First-principles data

r²SCAN + spin-orbit coupling predicts that n-type carriers in CrZnMg2N4 in I-42m, no. 121 (remark: The undoped crystal's own electrons and holes change the coefficient by 10 μV/K or more up to 10¹⁸ per cm³ at 900 K, and the second set's often at heavier doping and lower temperature too. Those values hang on the gap, and on giving electrons and holes the same relaxation time. r2SCAN usually makes a gap too narrow. HSE06 gives these bands a gap of 1.91 eV) has a Seebeck coefficient at 300 K (doping 1e+18 per cm³) of -515 μV/K, a Seebeck coefficient at 300 K (doping 1e+19 per cm³) of -319 μV/K, a Seebeck coefficient at 300 K (doping 1e+20 per cm³) of -143 μV/K and a Seebeck coefficient at 300 K (doping 1e+21 per cm³) of -46 μV/K. r²SCAN+rVV10 gives La8P4Se3 in C2/m, no. 12 a volume of 29.4 Å³/atom. r²SCAN+U gives VTaO4 in Cmmm, no. 65 a largest atomic moment of 1.54 μB, a magnetisation of 0.00 T and a lead of parallel spins over the best other order of -6 meV per magnetic atom. r²SCAN+U gives MgMn4O8 in Imm2 a volume of 11.0 Å³/atom.